DFT results

- Ba0.8Sr2.2V2O8 (space group R-3m), random mixed crystal: HSE06 (remark: The cell didn't keep the structure that is given, since the atoms of one kind of site moved 0.18 Å together, so its values are those of a distorted form) gaps to the conduction edge at other points (near k = (0.38, 0, 1.13)) 5.42 eV, gaps to the conduction edge at other points (Γ) 5.62 eV
- Ti10Al3Sb3 (space group P-62m): r2SCAN bulk modulus 120 GPa
- PdCu12Au3 (space group P4/mmm): r2SCAN colour CIELAB (L*) 85, colour CIELAB (a*) 1, colour CIELAB (b*) 8, colour CIELAB (C*) 8
- β-Ga2O3, nearest-neighbor Ti_{Ga}–V_{Ga} pair: r2SCAN transition level above valence band (+1/0) -0.08 eV, transition level above valence band (0/-2) 0.87 eV
- Mg2ZrO4 (space group Imma): vdW-DF3-opt2 volume 11.9 Å³/atom
- Y2RhPtSi4 (space group Amm2): r2SCAN mean interband ε2 from 800 to 2500 nm 27
- Ta5Mn4Ni (space group P4/mmm), +2% equibiaxial strain in (001): r²SCAN+SOC density of states within about 0.2 eV of the Fermi level 0.585 states/eV per atom
- ScSbSe3, two-dimensional crystal: r2SCAN mean electron effective mass 0.26 m_e
- KCaIBr2 (space group Cmcm): r²SCAN+rVV10 field gradient Vzz (K) 0.30 ×10²¹ V/m², field gradient's asymmetry (K) 0.70, quadrupole coupling size (K) 0.442 MHz, highest NQR line (K) 0.239 MHz, field gradient Vzz (Ca) -0.75 ×10²¹ V/m², field gradient's asymmetry (Ca) 0.39
- Cd4Te3Se (space group Pmm2), Cu on Cd's site: r²SCAN+rVV10, against HSE06's band edges defect's acceptor level, above the valence-band top 0.59 eV, defect's deepest level, from the nearer band edge 0.59 eV
- HfIrAuZn (space group I-4m2): r2SCAN electrons per atom (filled shells, Hf 5d) 3.3, band centre from the Fermi level (filled shells, Hf 5d) -3.53 eV, electrons per atom (filled shells, Ir 5d) 8.2, band centre from the Fermi level (filled shells, Ir 5d) -3.18 eV, electrons per atom (filled shells, Au 5d) 9.5, band centre from the Fermi level (filled shells, Au 5d) -6.14 eV
- Pb3SiC6 (space group R3m): TPSS density of states within about 0.2 eV of the Fermi level 0.290 states/eV per atom
- Y4MgNi (space group F-43m): r2SCAN states at the Fermi level 1.08 per eV per atom
- La2Cu(SeO3)4 (space group P2_1/c): r2SCAN (remark: without LO-TO splitting) highest zone-center phonon frequency 844 cm-1
- InP(110)/Ba interface: r²SCAN with HSE06 band edges (remark: this method failed a lab check: a barrier's change between two contacts on one III–V crystal; this method failed a lab check: a barrier's change between two nitrides or other such compounds on Si or Ge) electron barrier 0.122 eV, hole barrier 1.21 eV
- Co6Cu (space group C2/m): PBEsol volume 10.5 Å³/atom